FrBrF2 [R-3m]
functional: r²SCAN
hole mass (in the ab plane): 8.8 m_e
hole mass (along c): 8.6 m_e